r²SCAN run on Y2Pd2Pb (P4/mbm) finished: average net Bader charge per Y atom = 1.70 e, average net Bader charge per Pd atom = -1.33 e, average net Bader charge per Pb atom = -0.73 e
r²SCAN run on tetragonal BaMgAgSn₂ (I4̄m2) finished: average net Bader charge per Ba atom = 1.27 e, average net Bader charge per Mg atom = 1.47 e, average net Bader charge per Ag atom = -0.50 e, average net Bader charge per Sn atom = -1.12 e
r²SCAN run on orthorhombic ScCu (Cmcm) finished: average net Bader charge per Sc atom = 1.48 e, average net Bader charge per Cu atom = -1.48 e
r²SCAN+rVV10 run on hexagonal Na₃Ca₃AlAs₄ (P6₃mc) finished: average net Bader charge per Na atom = 0.81 e, average net Bader charge per Ca atom = 1.41 e, average net Bader charge per Al atom = 1.99 e, average net Bader charge per As atom = -2.16 e
r²SCAN run on cubic La₄Ir₃ (I4̄3d) finished: average net Bader charge per La atom = 1.35 e, average net Bader charge per Ir atom = -1.80 e
r²SCAN run on tetragonal SrThNb₂O₈ (I4̄) finished: average net Bader charge per Sr atom = 1.66 e, average net Bader charge per Th atom = 2.88 e, average net Bader charge per Nb atom = 2.76 e, average net Bader charge per O atom = -1.26 e
r²SCAN run on monoclinic La₂Ni₆AlSi (C2/m) finished: average net Bader charge per La atom = 1.51 e, average net Bader charge per Ni atom = -0.75 e, average net Bader charge per Al atom = 1.49 e, average net Bader charge per Si atom = 0.00 e
r²SCAN run on orthorhombic Sr₃CrN₄ (Pbca) finished: average net Bader charge per Sr atom = 1.49 e, average net Bader charge per Cr atom = 1.74 e, average net Bader charge per N atom = -1.55 e